First-principles data

- Zr3Pt3Sb4 (space group I-43d): r²SCAN number of electrons in occupied 5p states per Sb atom 3.6, occupied Sb 5p band center relative to the valence band maximum -3.30 eV
- La2IrCuGe4 (space group Amm2): r²SCAN imaginary dielectric function ε_2 (interband only) at 0.5 eV 60, imaginary dielectric function ε_2 (interband only) at 0.75 eV 53, imaginary dielectric function ε_2 (interband only) at 1 eV 34, imaginary dielectric function ε_2 (interband only) at 1.25 eV 25, imaginary dielectric function ε_2 (interband only) at 1.5 eV 23, imaginary dielectric function ε_2 (interband only) at 2 eV 15
- BaSrCu2Se2F2 (space group P4mm), free holes: HSE06 with spin–orbit coupling thermoelectric power at 300 K and a carrier density of 1e+18 cm⁻³ 536 μV K⁻¹, thermoelectric power at 300 K and a carrier density of 1e+19 cm⁻³ 340 μV K⁻¹, thermoelectric power at 300 K and a carrier density of 1e+20 cm⁻³ 157 μV K⁻¹, thermoelectric power at 300 K and a carrier density of 1e+21 cm⁻³ 60 μV K⁻¹
- SrRh2F11 (space group I4/mcm): r²SCAN magnetic moment per atom 0.21 Bohr magnetons per atom
- TaGa2 (space group I41/amd): r²SCAN mean Ta Bader volume 16.1 Å3, mean Ga Bader volume 15.9 Å3
- 1T-PtS2 (space group P-3m1), +1.5% shear strain between [1-100] and [0001]: r2SCAN+D3(BJ) E_strain 0.345 meV atom⁻¹, shear stress 0.388 GPa
- NbOI2 (space group C2): r2SCAN+rVV10 constant-volume specific heat capacity at 298 K 0.249 J/g·K
- Mg6GaSn5 (space group P2/m): r²SCAN volume-specific absorption cross-section σ_abs/V of a small sphere in H₂O (400–700 nm) 9.7 μm²/μm³, volume-specific absorption cross-section σ_abs/V of a small sphere in H₂O (700–1350 nm) 3.3 μm²/μm³